DFT results

r²SCAN run on AgIn2SbO6 (space group R3) finished: spontaneous electric polarisation (Ps) = 92.4 μC cm⁻², upper limit of the energy barrier to polarisation reversal = 197 meV atom⁻¹, polar well depth ΔE per atom (upper bound) = 64.9 meV atom⁻¹, upper bound on the theoretical polarization switching field = 101 MV/cm, energy of the nonpolar reference structure relative to the polar phase = 64.9 meV atom⁻¹
r²SCAN run on (H3O)LiSO4 (space group Pna2_1) finished: spontaneous electric polarisation (Ps) = 12.8 μC cm⁻², upper limit of the energy barrier to polarisation reversal = 39.0 meV atom⁻¹, polar well depth ΔE per atom (upper bound) = 28.1 meV atom⁻¹, upper bound on the theoretical polarization switching field = 168 MV/cm, energy of the nonpolar reference structure relative to the polar phase = 28.1 meV atom⁻¹
r2SCAN+rVV10 run on PdO2 (space group P6_3mc) finished: spontaneous electric polarisation (Ps) = 0.0 μC cm⁻², upper limit of the energy barrier to polarisation reversal = 8.1 meV atom⁻¹, polar well depth ΔE per atom (upper bound) = 8.1 meV atom⁻¹, energy of the nonpolar reference structure relative to the polar phase = 8.1 meV atom⁻¹
r²SCAN run on ordered BaHf0.5Ti0.5O3 (space group P4mm) finished: spontaneous electric polarisation (Ps) = 24.4 μC cm⁻², upper limit of the energy barrier to polarisation reversal = 10.9 meV atom⁻¹, polar well depth ΔE per atom (upper bound) = 10.9 meV atom⁻¹, upper bound on the theoretical polarization switching field = 8.1 MV/cm, energy of the nonpolar reference structure relative to the polar phase = 10.9 meV atom⁻¹